Computed values

- IrCuBa2O6 (space group I4/m, #87): r2SCAN energy above hull 14 meV/atom, cohesive energy 5.01 eV/atom, density 7.81 g/cm³, formation energy with spin-orbit coupling -1.802 eV/atom
- Na2ZrTe2Se (space group C2/m): r2SCAN+rVV10 mean Bader basin volume (Na) 9.8 Å³, mean Bader basin volume (Zr) 14.7 Å³, mean Bader basin volume (Te) 45.8 Å³, mean Bader basin volume (Se) 38.6 Å³
- YTlTe2 (space group R-3m, #166), temperature: 900, carriers: electrons, doping: 19: r2SCAN mobility of electrons at 900 K by AMSET along the second-best axis 7 cm²/(V s), share of polar phonons in the pure crystal's scattering of electrons at 900 K 97 %, rate at which polar phonons scatter electrons in the pure crystal at 900 K 456.6 per ps, mobility with 10¹⁹ electrons per cm³ at 900 K by AMSET 5 cm²/(V s), conductivity with 10¹⁹ electrons per cm³ at 900 K by AMSET 8 S/cm, peak power factor with electrons at 900 K by AMSET along the best axis 23.2 μW/(cm K²)
- Cr3Zn2O8 (space group P63mc, #186), evaluated at temperature T = 300 K: r2SCAN+U lattice thermal conductivity within one 100 nm grain (a) 5.9 W/(m K), lattice thermal conductivity within one 100 nm grain (b) 5.9 W/(m K), lattice thermal conductivity within one 100 nm grain (c) 3.3 W/(m K)
- PbCaLi2Cl6 (space group R3, #146): r2SCAN mean electron mass 1.30 m_e
- InGaN2(100) [wurtzite (11-20)] grown on CaS(100): r2SCAN+rVV10 work of separation 1.95 J/m², shortest distance across 2.36 Å, interface dipole 0.91 eV
- CuIrNi2Sc4 (space group R-3m, #166): r2SCAN mean interband ε2 from 800 to 2500 nm 31
- NiPd3Ti2Ge3 (space group Amm2, #38), -1.5% biaxial strain parallel to (001): r2SCAN density of states within about 0.2 eV of the Fermi level 0.852 states/eV per atom, energy relative to the unstrained cell 5.310 meV/atom, mean in-plane stress, positive in tension -3.679 GPa
- SnZnSbP (space group Cc, #9): HSE06 + spin-orbit coupling undoped Seebeck coefficient (600 K) -242 μV/K, undoped Seebeck coefficient (900 K) -175 μV/K
- V2NiTe2O10 (space group P-1, #2), evaluated at temperature T = 600 K: r2SCAN+U frequency below which heat is carried (50%) 64 cm-1, frequency below which heat is carried (90%) 355 cm-1
- NbS2Cl2 (space group C2/m), at 600 K: r2SCAN+rVV10 lattice thermal conductivity 3.2 W/(m K), isotopically pure lattice thermal conductivity 3.2 W/(m K), lattice thermal conductivity in 100 nm grains 2.4 W/(m K), lattice thermal diffusivity 1.7 mm²/s, isochoric heat capacity 1.85 MJ/(m³ K), heat capacity weighted anharmonic linewidth percent of frequency 2.3
- UOBr3 (uranium oxytribromide) (space group P42/mnm, #136): r2SCAN+rVV10 shifted to the HSE06 gap refractive index at long wavelengths 2.04, electronic permittivity 4.16, refractive index at 589 nm 2.14, birefringence at long wavelengths 0.166, birefringence at 589 nm 0.224, onset of direct absorption at 1 per μm 3.12 eV
- chlorine on an interstitial interface site of a NiSi(001) film on Si(001), 1.12×10¹⁴ cm⁻²: HSE06 (remark: another sort of site lies lower; the contact is strongly strained; an idealized interface; the same calculation in r2SCAN failed its lab check) segregation energy (from the interior of Si) -2.90 eV, segregation energy (from the interior of NiSi) -5.09 eV, partition energy (inside NiSi less inside Si) 2.19 eV
- Ni2LaCa3 (space group C2/m, #12): r2SCAN+rVV10 bulk modulus 28 GPa
- calcium ferrite-type strontium indate, V_In, 4c site (0.07, 0.25, 0.39): HSE06 transition level above valence band (+1/-2) 1.29 eV, transition level below conduction band (+1/-2) 2.19 eV, transition level above valence band (-2/-3) 1.87 eV, transition level below conduction band (-2/-3) 1.61 eV
- AuAlS2 (space group R-3m): r2SCAN electron Frohlich coupling 0.380, electron polaron binding 20 meV, electron polaron mass 0.35 m_e, hole Frohlich coupling 0.565, hole polaron binding 29 meV, hole polaron mass 0.71 m_e
- Ir4BeSi2 (space group Pnma): r2SCAN highest zone-centre line's slope with pressure 2.82 cm⁻¹ per GPa, highest zone-centre line's Grüneisen parameter 1.63, highest Raman-active line's slope with pressure 3.14 cm⁻¹ per GPa, least Grüneisen parameter of a zone-centre line above 50 cm⁻¹ 0.68, bulk modulus under hydrostatic pressure 266 GPa, highest vibration at Γ, without the longitudinal shift 463 cm⁻¹
- InRh2Nb2Sb (space group I-42d, #122), p-type conduction: r2SCAN + spin-orbit coupling (remark: The undoped crystal's own electrons and holes change the coefficient by 10 μV/K or more up to 10¹⁸ per cm³ at 600 K and up to 10¹⁹ at 900 K, and the second set's often at heavier doping and lower temperature too. Those values hang on the gap, and on giving electrons and holes the same relaxation time. HSE06 gives these bands a gap of 0.82 eV) highest power factor over relaxation time (300 K) 5.8 ×10¹⁰ W/(m K² s), highest power factor over relaxation time (600 K) 18 ×10¹⁰ W/(m K² s), highest power factor over relaxation time (900 K) 30 ×10¹⁰ W/(m K² s)
- FeAs2(101) grown on Pb2ZrTiO6(110) [perovskite (100)]: r2SCAN+rVV10 work of separation 1.23 J/m², shortest distance across 1.90 Å, interface dipole 1.46 eV
- Ca3Pd4Ga4 (space group I-43m): r2SCAN states at the Fermi level 0.24 per eV per atom
- PuBr2Cl4 (space group C2/m, #12): r2SCAN+rVV10 shifted to the HSE06 gap theoretical onset above band gap 0.23 eV, onset of direct absorption at 10 per μm 1.41 eV, direct absorption at 589 nm 0.090 per μm, efficiency of an ideal solar cell 0.5 μm thick by direct absorption 19.6 %
- Pb2ZnO2Cl2 (space group C2/m): r2SCAN+rVV10 electron mass (at 4° from a) 0.32 m_e, electron mass (along b) 0.47 m_e, electron mass (at 4° from the normal to the ab plane) 0.97 m_e
- tetragonal BaTiO3(100) covered by SrBi2Ta2O9(100): r2SCAN+rVV10 with HSE06 band edges valence offset (film less substrate) 0.384 eV, conduction offset (film less substrate) 0.835 eV
- VZrSi (space group I4/mmm, #139): r2SCAN electrons per atom (filled shells, Zr 4d) 3.2, band centre from the Fermi level (filled shells, Zr 4d) -1.85 eV, electrons per atom (filled shells, V 3d) 3.9, band centre from the Fermi level (filled shells, V 3d) -1.54 eV, electrons per atom (filled shells, Si 3p) 3.1, band centre from the Fermi level (filled shells, Si 3p) -2.88 eV